| formula | symmetry | theory | remark | electron thermal conductivity k_e at 300 K (WF law) [W m-1 K-1] | Pugh's ratio B/G | longitudinal acoustic velocity [km s⁻¹] | transverse wave speed c_T [km s⁻¹] | average sound velocity [km s⁻¹] | characteristic Debye temperature Θ [K] | minimum lattice thermal conductivity κ_min [W m-1 K-1] |
|---|---|---|---|---|---|---|---|---|---|---|
| intermetallic BaGa₃Al | No. 107 | r²SCAN | metallic, and in good metals electrons carry most of the heat | 32 | 1.55 | 4.28 | 2.52 | 2.79 | 294 | 0.65 |